Formula; Space group; Functional; Remark; Result
Li2FeF5; C2/c; r2SCAN+U; -; magnetic moment per formula unit 0.00 μB
tetragonal Cu₅AuTa₂Se₈; #111; r2SCAN+rVV10; -; total spin moment 0.00 μB/formula unit
orthorhombic Mn₂Co₃O₈; #64; PBE+U; another spin order may be lower; magnetic moment 6.99 μB/formula unit
orthorhombic EuMg₂Ge₂; #69; DFT-PBEsol; another spin order may be lower; net moment 7.02 μB/formula unit
tetragonal Ti₄WCu₃; #123; hybrid DFT (HSE06); another spin order may be lower; magnetic moment 3.22 μB/formula unit
trigonal Zr₁₀Al₆O; #162; DFT (r2SCAN); -; net magnetic moment 0.00 μB/formula unit
tetragonal YAu₂Si₂; #129; DFT (r2SCAN); -; net magnetic moment 0.00 μB per formula unit
triclinic Cu₂InAlSe₃S; #1; DFT (r2SCAN); -; total spin moment 0.00 μB/formula unit
BeCrN2; P63mc; DFT (r2SCAN); -; total spin moment 0.00 μB/formula unit
orthorhombic NbIrCo₂; #40; DFT (LDA); -; magnetic moment 0.00 μB/formula unit
tetragonal Ta₂O₃; #83; DFT (r2SCAN); -; total spin moment 0.00 μB/formula unit
LiMnAl2; Fm-3m; DFT (r2SCAN); the magnetic order is undecided; total magnetic moment 3.38 μB per formula unit
monoclinic Fe₂VO₄; #12; r2SCAN+U; -; net magnetic moment 1.00 μB/formula unit
tetragonal FeGa₅; #140; HSE12; -; total spin moment 2.49 μB/formula unit
tetragonal TbTiPH; #129; DFT (r2SCAN); "4f moments left out; the magnetic order is undecided"; total magnetic moment per formula unit 0.00 μB
cubic CsRbTe; #216; r2SCAN+rVV10; -; total magnetic moment 0.00 μB per formula unit